With r2SCAN meta-GGA, we obtain for the (110) surface of CuMnCrO4 (Imma) (ending in half a plane of Cu over MnCrO2 and, on the other side, ending in half a plane of Cu over 2 O) a mean surface energy of 1.19 J/m², an empty surface states below conduction bottom of 0.39 eV and a mean tensile surface stress averaged over directions of -0.5 N/m.
With r²SCAN+rVV10, we obtain for tetragonal CdIn2Se4 (I-42m, tetragonal) an energy above hull of 0.0 meV/atom, a cohesive energy of 3.20 eV/atom and a density of 5.48 g/cm³. When CdIn2Se4 (tetragonal pseudocubic, P-42m) is measured, the density is 5.54 g/cm³.
With r²SCAN+U, we obtain for triclinic Ni2Ti3V(PO4)6 (P1, triclinic) a mean Bader basin volume (Ni) of 10.4 Å³, a mean Bader basin volume (Ti) of 7.2 Å³, a mean Bader basin volume (V) of 7.8 Å³, a mean Bader basin volume (P) of 2.8 Å³ and a mean Bader basin volume (O) of 15.0 Å³.
With r2SCAN meta-GGA, we obtain for monoclinic Gd4B4O11F2 (C2/c, monoclinic) an electrons per atom (filled shells, Gd 5d) of 1.1, a band centre from the valence band top (filled shells, Gd 5d) of -3.03 eV, an electrons per atom (filled shells, Gd 4f) of 7.1, a band centre from the valence band top (filled shells, Gd 4f) of -2.44 eV, an electrons per atom (filled shells, B 2p) of 1.0 and a band centre from the valence band top (filled shells, B 2p) of -4.83 eV.
With r²SCAN shifted to the HSE06 gap+SOC, we obtain for Bi4SnS7 (P-3m1) a refractive index at 589 nm (across c) of 4.78 and a refractive index at 589 nm (along c) of 4.64.
Calculations on Na4NiU3N8 (C2/m) with HSE06 hybrid DFT yield a calculated band gap of 2.23 eV.
With r²SCAN+rVV10, we obtain for monoclinic Cs2Pu2HfSe6 (C2/m, monoclinic) a volume of 34.1 Å³/atom.
With HSE06+SOC, we obtain for electrons in tetragonal Ru2Si3 (P-4c2) a Seebeck coefficient at 600 K (doping 1e+18 per cm³) of -649 μV/K, a Seebeck coefficient at 600 K (doping 1e+19 per cm³) of -452 μV/K, a Seebeck coefficient at 600 K (doping 1e+20 per cm³) of -261 μV/K and a Seebeck coefficient at 600 K (doping 1e+21 per cm³) of -106 μV/K.
Calculations on monoclinic C7H5ClN2O3 (P2_1/c, monoclinic) with r²SCAN+rVV10 yield a formation energy of -0.22 eV/atom.
Calculations on rhombohedral Ga3ScO6 (R-3, rhombohedral) with r2SCAN meta-GGA (remark: without LO-TO splitting) yield a highest zone-center phonon of 743 cm-1.
Calculations on monoclinic MoZr5N5 (C2/m, monoclinic) (on the lattice of HfZr5N5) with r2SCAN meta-GGA yield a calculated band gap of 0.00 eV.
Calculations on hexagonal ordered ZrAs0.5P0.5 (P6_3/mmc, hexagonal) with r2SCAN meta-GGA yield a volume of 19.5 Å³/atom.
Calculations on trigonal NaBaLaCl6 (P-31c, trigonal) with r²SCAN+rVV10 yield a formation energy of -2.66 eV/atom.
With r²SCAN+rVV10, we obtain for monoclinic SnTeS4 (P2/m, monoclinic) a bulk modulus of 33 GPa.
Calculations on orthorhombic Y3IrPdAl2Sn2 (Amm2, orthorhombic) with r2SCAN meta-GGA yield a field gradient Vzz (Al) of -3.10 ×10²¹ V/m² and a field gradient's asymmetry (Al) of 0.40.
Calculations on the a-HfO2–La3Si interface with r²SCAN with HSE06 band edges (remark: a learned potential made the glass; doubtful) yield a hole barrier of 4.627 eV.
With r²SCAN+rVV10, we obtain for tetragonal Na2PaCl6 (P4_2/mnm, tetragonal) a calculated band gap of 1.32 eV.
With HSE06 hybrid DFT, we obtain for CNGS (Ca3Ga3NbSi2O14) an electronic permittivity of 3.21, a refractive index of 1.79, a birefringence of 0.074, a reflectance below the gap of 0.080 and an electronic polarisability of 28.6 Å³ per formula unit.
Calculations on monoclinic PdIrO4 (P2/m, monoclinic) with r2SCAN meta-GGA yield a mean Bader charge (Pd) of 1.48 e, a mean Bader charge (Ir) of 1.98 e and a mean Bader charge (O) of -0.86 e.
With r²SCAN+rVV10, we obtain for Ba2CuS3 (Immm) a volume of 26.5 Å³/atom.
Calculations on IrRh5Co4 (Cmmm) with PBEsol+DMFT (remark: not the ground state) yield a largest lasting moment of a d shell in the paramagnet of 0.646 μB, a largest instantaneous moment of a d shell of 1.631 μB and a mass enhancement of the quasiparticles of 1.698.
With r²SCAN+rVV10, we obtain for triclinic C17H13ClO6 (P-1, triclinic) an electron density of states mass of 5.4 m_e, an effective density of conduction states at 300 K of 3.1e+20 per cm³, a distance to the next conduction band of 0.00 eV, a hole density of states mass of 15 m_e, an effective density of valence states at 300 K of 1.4e+21 per cm³ and a distance to the next valence band of 0.12 eV.
With r²SCAN+U+rVV10, we obtain for monoclinic CsCdVBr6 (C2, monoclinic) a mean Bader basin volume (Cs) of 39.6 Å³, a mean Bader basin volume (Cd) of 16.9 Å³, a mean Bader basin volume (V) of 10.3 Å³ and a mean Bader basin volume (Br) of 37.8 Å³.
With r²SCAN+rVV10, we obtain for Ca(111) on LaB6(111) (calcium hexaboride structure) a work of separation of 1.54 J/m², a work of adhesion (at most twice the metal's surface energy) of 1.12 J/m², a contact angle of 0 degrees and a spacing of 2.23 Å.